DFT results

Na2LiIrH6 (space group P-3m1, trigonal) was studied in DFT (r2SCAN), where its energy offset between the first and second valence bands equals 0.00 eV.
Within SevenNet-0 (machine-learned potential), Ca2CdO3 (space group Immm, orthorhombic) is found to have a frequency of the lowest Γ-point optical mode (negative values denote imaginary frequencies) of 115.7 1/cm.
Within r2SCAN+rVV10, Ba3Ag2Zn2P4 (space group P-3m1, trigonal) is found to have a cell volume per atom of 24.2 A^3/atom.
Within DFT (r2SCAN), Hf2TiNi2Pd2As4 (space group Pm, monoclinic) is found to have a calculated E_gap with SO coupling of 0.00 eV.
ZrTe4 (space group P4/mcc, tetragonal) (temperature: 300, grain: 50) was studied in Boltzmann equation in PET-MAD, on a structure that the potential relaxed and DFT didn't (remark: without scattering by electrons; metallic, and in good metals electrons carry most of the heat; the lattice part leaves out scattering by electrons, so may be too high), where its mean LTC at 300 K (phonon Boltzmann equation, machine-learned force field) equals 4.25 W/mK, its largest principal value of the lattice thermal conductivity tensor at 300 K (machine learning interatomic potential, phonon BTE) equals 5.84 W/mK, its MLIP-BTE phonon thermal conductivity at 300 K, minimised over all directions equals 3.46 W/mK, its ratio of κL along the most conductive direction to that along the least conductive at 300 K (Boltzmann transport, ML interatomic potential) equals 1.69, its isotopically pure mean κL at 300 K (MLIP, BTE) equals 4.32 W/mK and its aa component of the lattice thermal conductivity tensor at 300 K (phonon Boltzmann equation, ML interatomic potential) equals 3.46 W/mK.
Within DFT (r2SCAN), Ni6Ge2As (space group P-62m, hexagonal) is found to have a PDOS(EF) of nickel 3d orbitals per eV per atom of Ni of 0.22, a PDOS(EF) of germanium 4s orbitals per eV per atom of Ge of 0.038, a PDOS(EF) of germanium 4p orbitals per eV per atom of Ge of 0.17, a PDOS(EF) of arsenic 4s orbitals per eV per atom of As of 0.019 and a PDOS(EF) of arsenic 4p orbitals per eV per atom of As of 0.14.
Within r2SCAN+rVV10, a (211)-oriented RbKZn3Te4 surface (space group Ima2, orthorhombic) is found to have a surface energy γ of 0.36 J/m2.
Within r2SCAN with spin–orbit coupling, holes in Bi3NbO7 (space group P-1, triclinic) is found to have a 300 K Seebeck coefficient when doped to 1e+18 carriers per cubic centimeter of 561 uV/K, a 300 K Seebeck coefficient when doped to 1e+19 carriers per cubic centimeter of 367 uV/K, a 300 K Seebeck coefficient when doped to 1e+20 carriers per cubic centimeter of 200 uV/K and a 300 K Seebeck coefficient when doped to 1e+21 carriers per cubic centimeter of 75 uV/K.
Ba4AuO (space group P2_1/m, monoclinic) was studied in DFT (r2SCAN) (remark: metallic, and in good metals electrons carry most of the heat), where its ratio of bulk modulus to shear modulus equals 2.19, its vl equals 2.32 km s⁻¹, its sound velocity vT (shear mode) equals 1.24 km s⁻¹, its Debye sound velocity vD equals 1.38 km s⁻¹, its ΘD equals 114 K and its glass limit of κ_lat equals 0.20 W/mK.
Within DFT (r2SCAN), K2CuF4 (space group Cmce, orthorhombic) is found to have an isochoric specific heat capacity (298 K) of 0.725 kJ/(kg K).
Within r2SCAN+rVV10 with HSE06 band edges, the point defect W_{S} in I-Cu2WS4 (space group I-42m, tetragonal) (under the most favorable growth conditions for the defect) (remark: further charges may be stable) is found to have a defect formation energy of the +2 charge state for EF at the valence band edge of 5.89 eV, a defect formation energy of the +1 charge state for EF at the valence band edge of 6.49 eV, a defect formation energy of the 0 charge state for EF at the valence band edge of 7.57 eV and a defect formation energy of the -1 charge state for EF at the valence band edge of 9.30 eV.
Sn2Si4C5Ge (space group Pmm2, orthorhombic) (at a pressure of 5 GPa) was studied in r2SCAN-L, where its electronic DOS in a window of about ±0.4 eV centered on the Fermi energy equals 0.069 states/eV per atom.
Within TM, NiCu (space group R-3m, rhombohedral) is found to have a ΔEf of 0.02 eV/atom.
La2Pt3ZnGa4 (space group P-4m2, tetragonal) was studied in DFT (r2SCAN), where its elastic shear modulus equals 24.2 GPa, its elastic modulus (E) equals 68.0 GPa, its Poisson's ratio equals 0.40, its mass density equals 10.2 g/cm³ and its K equals 116 GPa.
Np(PO4)Cl (space group C2/m, monoclinic) was studied in DFT (r2SCAN), where its ΔE to next VB (same spin) equals 0.00 eV.
InP5 (space group Pmc21) was studied in r2SCAN+rVV10, where its electron band mass equals 0.48 mₑ.
VRuCoPt (space group Pmmm, orthorhombic) was studied in hybrid DFT (HSE06), where its cell volume per atom equals 12.7 A^3/atom.
Within r2SCAN+rVV10 with HSE06 band edges, a vertical GaTe/MoTe2 heterostructure of monolayers (remark: this method failed a lab check: barrier for holes) is found to have a valence-band offset (MoTe2 minus GaTe) of 0.553 eV.
Within r2SCAN+rVV10, Na6ScTa3Si6O24 (space group P1, triclinic) (remark: with most of the surface rearranged) is found to have a percentage area of the main crystallographic form in the equilibrium habit of 27 %.
C16H13N3S (space group P-1, triclinic) was studied in r2SCAN+rVV10, where its bulk modulus B0 equals 13 GPa.
Within DFT (r2SCAN), Sr2ZnGa3Al4 (space group P-4m2, tetragonal) is found to have a volume-specific absorption cross-section σ_abs/V of a small sphere in H₂O (400–700 nm) of 9.2 μm²/μm³ and a volume-specific absorption cross-section σ_abs/V of a small sphere in H₂O (700–1350 nm) of 5.5 μm²/μm³.
amorphous Si39Te33Se28 was studied in r2SCAN with HSE06's shift (remark: a learned potential made the glass; this method failed a lab check: Tauc gap, between like materials), where its calculated Tauc optical gap equals 1.64 eV.
Within r2SCAN+U, Ti2WO7 (space group C2/m, monoclinic) is found to have an electronic contribution to the dielectric constant of 5.62, a minimum optical vibrational frequency of -137 1/cm, a maximum phonon frequency ω_max at Γ (with NAC) of 1065 1/cm, a largest principal refractive index of 2.45 and a largest principal component of the Born dynamical charge on tungsten of 11.76 e.
Within DFT (r2SCAN), V6CrRu5 (space group Immm, orthorhombic) is found to have a bulk modulus B0 of 225 GPa.
Within r2SCAN, from the optical spectrum, Zr8C3N2 (space group C2/m, monoclinic) is found to have a Drude plasma frequency of 2.83 eV.
Within DFT (r2SCAN), CePtGe2 (space group Immm, orthorhombic) is found to have a highest spin moment in any atom-centred sphere of 1.02 μ_B.
Within hybrid DFT (HSE06), the C_{O}-Si_{In} associate in c-In2O3 (remark: C_O–Si_In(+3) has rearranged away from the named sites) is found to have a complex binding energy (Fermi energy at the conduction band edge, positive = bound) of 1.29 eV and a complex binding energy (neutral defects, positive = bound) of 1.29 eV.
Within DFT (r2SCAN), La3CuAl3Sn2 (space group P-62m) is found to have a bulk modulus B0 of 65 GPa.
Within r2SCAN with spin–orbit coupling, BaGa2Te4 (space group Cccm, orthorhombic) (remark: The undoped crystal's own electrons and holes change the coefficient by 10 μV/K or more up to 10¹⁸ per cm³ at 600 K and up to 10¹⁹ at 900 K, and the second set's often at heavier doping and lower temperature too. Those values, of which some even have their sign reversed, hang on the gap, and on giving electrons and holes the same relaxation time. r2SCAN usually makes a gap too narrow. HSE06 gives these bands a gap of 0.95 eV) is found to have a σc/τ (undoped, 300 K) of 1e-05 ×10¹⁸ per Ω m s, a σc/τ (undoped, 600 K) of 0.011 ×10¹⁸ per Ω m s and a σc/τ (undoped, 900 K) of 0.15 ×10¹⁸ per Ω m s.
Within HSE06 with spin–orbit coupling, holes in Cd3ZnTe4 (space group I-42m, tetragonal) is found to have a 300 K Seebeck coefficient when doped to 1e+18 carriers per cubic centimeter of 463 uV/K, a 300 K Seebeck coefficient when doped to 1e+19 carriers per cubic centimeter of 269 uV/K, a 300 K Seebeck coefficient when doped to 1e+20 carriers per cubic centimeter of 105 uV/K and a 300 K Seebeck coefficient when doped to 1e+21 carriers per cubic centimeter of 29 uV/K.
Within r2SCAN+rVV10, AgSn2As3 (space group Cc) is found to have an average on-site harmonic force constant for silver of 74 N/m, an average on-site harmonic force constant for tin of 150 N/m and an average on-site harmonic force constant for arsenic of 139 N/m.
Cu3Al20Sb21 (space group P3, trigonal) was studied in mBJ, where its calculated TB-mBJ direct–fundamental bandgap difference ΔEg equals 0.05 eV.